Calculated properties

formula, space group, functional, remark, total spin moment per formula unit [μB]
tetragonal Ir6AgNi, P4/mmm, r2SCAN+SOC, another spin order may be lower, 3.66
orthorhombic FeMnSr3O7, Cmmm, HSE12s, another spin order may be lower, 7.00
monoclinic TbNdCs2Te4, P2/c, r2SCAN meta-GGA, 4f moments left out, 0.00
trigonal Hf2ScN3, P-3m1, r2SCAN meta-GGA, -, 0.00
monoclinic W2TeSe3, Pm, r2SCAN+rVV10, -, 0.00
cubic InCoFeMn, F-43m, GGA-PBE, another spin order may be lower, 5.45
cubic nickel disilicide (NiSi2), Fm-3m, DFT-LDA, -, 0.00
PdGeP, Pbca, r2SCAN+rVV10, -, 0.00
Fe2Al3, P-3m1, r2SCAN meta-GGA, not the ground state, 4.26
Ag6Be3Sn2MoTe11Br, Cm, r2SCAN+rVV10, the magnetic order is undecided, 2.89
orthorhombic V2FeCu2KO9, Cmcm, r2SCAN+U, the magnetic order is undecided, 0.00
rhombohedral sodium orthoniobate (Na3NbO4), R3m, r2SCAN meta-GGA, -, 0.00
NiSi2O5, P1, r2SCAN+U, the magnetic order is undecided, 2.0
orthorhombic Co4Y2SiGeAs2, Amm2, PBEsol+SOC, another spin order may be lower, 2.42
cubic Pd4EuNa, F-43m, r2SCAN meta-GGA, -, 6.74
rhombohedral Hf2AsTe2, R-3m, r2SCAN+rVV10, -, 0.00